Calculated properties

Compound; Space group; Method; Result
Ba3PoSe2; P-3m1; r²SCAN+rVV10; "electron density of states mass 1.0 m_e; effective density of conduction states at 300 K 2.5e+19 per cm³; distance to the next conduction band 1.27 eV; hole mass 1.0 m_e; hole density of states mass 1.7 m_e; effective density of valence states at 300 K 5.6e+19 per cm³"
VN3S2Cl2; P-1; r²SCAN+rVV10; "electron density of states mass 6.0 m_e; effective density of conduction states at 300 K 3.7e+20 per cm³; distance to the next conduction band 0.00 eV; hole mass 4.3 m_e; hole density of states mass 4.3 m_e; effective density of valence states at 300 K 2.2e+20 per cm³"
Tl4Dy3TmS8; R-3m; r²SCAN+rVV10; "electron density of states mass 1.7 m_e; effective density of conduction states at 300 K 5.7e+19 per cm³; distance to the next conduction band 0.00 eV; hole mass 0.36 m_e; hole density of states mass 0.41 m_e; effective density of valence states at 300 K 6.5e+18 per cm³"
Cu2TeI4; I4/m; r²SCAN+rVV10; "electron density of states mass 3.0 m_e; effective density of conduction states at 300 K 1.3e+20 per cm³; distance to the next conduction band 0.00 eV; hole mass 1.6 m_e; hole density of states mass 3.2 m_e; effective density of valence states at 300 K 1.4e+20 per cm³"
Er2TeSe2; Immm; r²SCAN+rVV10; "electron density of states mass 0.48 m_e; effective density of conduction states at 300 K 8.2e+18 per cm³; distance to the next conduction band 0.91 eV; hole mass 0.46 m_e; hole density of states mass 0.74 m_e; effective density of valence states at 300 K 1.6e+19 per cm³"
ordered NaBr0.25Cl0.75; Pm-3m; r2SCAN meta-GGA; "electron density of states mass 0.39 m_e; effective density of conduction states at 300 K 6e+18 per cm³; distance to the next conduction band 2.20 eV; hole mass 2.9 m_e; hole density of states mass 6.9 m_e; effective density of valence states at 300 K 4.5e+20 per cm³"
K5EuMo4O16; P2/m; r2SCAN meta-GGA; "electron density of states mass 13 m_e; effective density of conduction states at 300 K 1.1e+21 per cm³; distance to the next conduction band of its spin 3.43 eV; distance to the conduction bottom of the other spin 3.49 eV; hole mass 9.9 m_e; hole density of states mass 6.1 m_e"
C6H8N4; Pna21; r²SCAN+rVV10; "electron density of states mass 4.7 m_e; effective density of conduction states at 300 K 2.6e+20 per cm³; distance to the next conduction band 0.00 eV; hole mass 2.6 m_e; hole density of states mass 5.1 m_e; effective density of valence states at 300 K 2.9e+20 per cm³"
CsMgPO4·6H2O; F-43m; r2SCAN meta-GGA; "electron density of states mass 0.51 m_e; effective density of conduction states at 300 K 9.2e+18 per cm³; distance to the next conduction band 2.27 eV; hole mass 4.5 m_e; hole density of states mass 12 m_e; effective density of valence states at 300 K 1.1e+21 per cm³"
C4H12I5N; C2/c; r²SCAN+rVV10; "electron density of states mass 1.8 m_e; effective density of conduction states at 300 K 6e+19 per cm³; distance to the next conduction band 0.00 eV; hole mass 2.5 m_e; hole density of states mass 4.8 m_e; effective density of valence states at 300 K 2.6e+20 per cm³"
C16H12BClN2; P21; r²SCAN+rVV10; "electron density of states mass 3.8 m_e; effective density of conduction states at 300 K 1.9e+20 per cm³; distance to the next conduction band 0.00 eV; hole mass 3.5 m_e; hole density of states mass 6.4 m_e; effective density of valence states at 300 K 4e+20 per cm³"
C2H6O2N4; P21/c; r²SCAN+rVV10; "electron density of states mass 2.7 m_e; effective density of conduction states at 300 K 1.1e+20 per cm³; distance to the next conduction band 0.00 eV; hole mass 3.4 m_e; hole density of states mass 4.0 m_e; effective density of valence states at 300 K 2e+20 per cm³"
Tl2Cu2ZrS4; C2/m; r2SCAN meta-GGA; "electron density of states mass 0.72 m_e; effective density of conduction states at 300 K 1.5e+19 per cm³; distance to the next conduction band 0.93 eV; hole mass 1.1 m_e; hole density of states mass 2.3 m_e; effective density of valence states at 300 K 8.7e+19 per cm³"
PtC4O2N2H10Cl2; P-1; r²SCAN+rVV10; "electron density of states mass 5.4 m_e; effective density of conduction states at 300 K 3.2e+20 per cm³; distance to the next conduction band 0.36 eV; hole mass 4.6 m_e; hole density of states mass 6.0 m_e; effective density of valence states at 300 K 3.7e+20 per cm³"
RbMgPdF6; Imma; r2SCAN meta-GGA; "electron density of states mass 28 m_e; effective density of conduction states at 300 K 3.8e+21 per cm³; distance to the next conduction band of its spin 0.32 eV; hole mass 4.9 m_e; hole density of states mass 13 m_e; effective density of valence states at 300 K 1.1e+21 per cm³"
NaMgAs; P4/nmm; r2SCAN meta-GGA; "electron density of states mass 0.17 m_e; effective density of conduction states at 300 K 1.8e+18 per cm³; distance to the next conduction band 0.44 eV; hole mass 0.67 m_e; hole density of states mass 3.3 m_e; effective density of valence states at 300 K 1.5e+20 per cm³"
K2MnVBr6; P21/c; r²SCAN+U+rVV10; "electron density of states mass 1.1 m_e; effective density of conduction states at 300 K 3.1e+19 per cm³; distance to the next conduction band of its spin 0.00 eV; distance to the conduction bottom of the other spin 0.60 eV; hole mass 4.1 m_e; hole density of states mass 4.3 m_e"
Ba2CrSbO6; Fm-3m; r²SCAN+U; "electron density of states mass 0.59 m_e; effective density of conduction states at 300 K 1.1e+19 per cm³; distance to the next conduction band of its spin 0.45 eV; hole mass 3.1 m_e; hole density of states mass 3.8 m_e; effective density of valence states at 300 K 1.8e+20 per cm³"
C20H12MnN2O4; C2/c; r²SCAN+rVV10; "electron density of states mass 7.0 m_e; effective density of conduction states at 300 K 4.6e+20 per cm³; distance to the next conduction band of its spin 0.05 eV; hole mass 15 m_e; hole density of states mass 8.6 m_e; effective density of valence states at 300 K 6.3e+20 per cm³"
RbAg2AsS4; I-42m; r²SCAN+rVV10; "electron density of states mass 0.26 m_e; effective density of conduction states at 300 K 3.4e+18 per cm³; distance to the next conduction band 1.94 eV; hole mass 0.62 m_e; hole density of states mass 0.61 m_e; effective density of valence states at 300 K 1.2e+19 per cm³"
AlMo4S8; R3m; r2SCAN meta-GGA; "electron density of states mass 3.9 m_e; effective density of conduction states at 300 K 2e+20 per cm³; distance to the next conduction band of its spin 1.21 eV; distance to the conduction bottom of the other spin 1.05 eV; hole mass 4.7 m_e; hole density of states mass 5.1 m_e"
SrAg2F4; Cmmm; r2SCAN meta-GGA; "electron density of states mass 0.45 m_e; effective density of conduction states at 300 K 7.7e+18 per cm³; distance to the next conduction band 4.53 eV; hole mass 2.5 m_e; hole density of states mass 5.6 m_e; effective density of valence states at 300 K 3.3e+20 per cm³"
CsLaSiSe4; P21; r²SCAN+rVV10; "electron density of states mass 2.3 m_e; effective density of conduction states at 300 K 8.8e+19 per cm³; distance to the next conduction band 0.25 eV; hole mass 0.86 m_e; hole density of states mass 2.3 m_e; effective density of valence states at 300 K 9e+19 per cm³"
defect stannite ZnIn2Se4; -; r²SCAN+rVV10; "electron density of states mass 0.15 m_e; effective density of conduction states at 300 K 1.4e+18 per cm³; distance to the next conduction band 1.78 eV; hole mass 0.67 m_e; hole density of states mass 1.4 m_e; effective density of valence states at 300 K 4.3e+19 per cm³"